DFT-PBEsol run on TaZnGe2 (P4/mmm) finished: density of states within about 0.2 eV of the Fermi level = 0.433 states/eV per atom, mean Fermi velocity = 7.701 10⁵ m/s, Drude plasma energy (mean over directions) = 7.227 eV, Drude plasma energy (in the basal plane) = 7.442 eV, Drude plasma energy (along c) = 6.776 eV, resistivity times mean free path, ρλ (mean over directions) = 8.604 10⁻¹⁶ Ω m²
r2SCAN+SOC run on Ni2CoSi (P2_1/m) finished: spin magnetisation = 0.48 T
HSE06 with independent particles run on CsSi8H (P2_1/m) finished: absorption coefficient at 193 nm on HSE06's bands = 172.10 per μm
DFT-HSE06 run on CsK2InBr4 (I4/mmm) finished: formation energy = -1.62 eV/atom
r2SCAN+rVV10 run on C4H6AgN3O3S (P-1) finished: energy above hull = 458 meV/atom, cohesive energy = 4.24 eV/atom, density = 2.51 g/cm³
DFT-r2SCAN run on La2CuZn4Ga3 (P-4m2) finished: field gradient Vzz (La) = 6.00 ×10²¹ V/m², field gradient's asymmetry (La) = 0.50, quadrupole coupling size (La) = 29.9 MHz, highest NQR line (La) = 6.23 MHz, field gradient Vzz (Cu) = -0.37 ×10²¹ V/m², field gradient's asymmetry (Cu) = 0.00
r2SCAN+U+rVV10 run on Co2ZrNbF12 (R-3) finished: density = 4.14 g/cm³, energy above competing phases = 44 meV/atom
DFT-r2SCAN run on OsGa3 (P42/mnm), at 9 GPa (remark: without LO-TO splitting) finished: highest zone-center phonon = 337 cm-1
DFT-r2SCAN run on AlTi3N4 (Pm-3m), magnesium dissolved at low concentration (remark: it replaces Al; with a chemical potential of -2.23 eV for the replaced atom) finished: heat of solution from its element = -3.69 eV
DFT-r2SCAN run on V6TcRh (I4/mmm), (105) surface finished: work function = 3.88 eV
DFT-HSE06 run on RbZnMoF6 (Imma) finished: computed least direct gap = 3.84 eV
r2SCAN+rVV10 run on monolayer GeSe on MoSi2(110) finished: unrelaxed work of separation = 1.402 J/m², spacing = 2.688 Å, work function of the contact = 4.135 eV, change of vacuum level on adding the sheet = 0.060 eV
DFT-r2SCAN run on MnScInS3 (Cmcm) finished: formation energy = -1.32 eV/atom
r2SCAN+U run on Ba2FeScO5 (Cmc2_1) finished: electron effective mass = 24.00 m_e
DFT-r2SCAN run on V6SiSb (Pm-3), (111) surface, ending in 3 V over Sb and, on the other side, ending in Si over 3 V finished: mean surface energy = 2.33 J/m², mean tensile surface stress averaged over directions = 0.7 N/m
r2SCAN+rVV10 run on β-zirconium nitride chloride finished: energy above hull = 0.0 meV/atom, cohesive energy = 6.22 eV/atom, density = 4.50 g/cm³